Task: estimate the r2SCAN result for Sc2SnSeS3 (Cm).
Answer: mean distance from Se to its 4 nearest neighbours 2.834 Å and mean distance from S to its 4 nearest neighbours 2.669 Å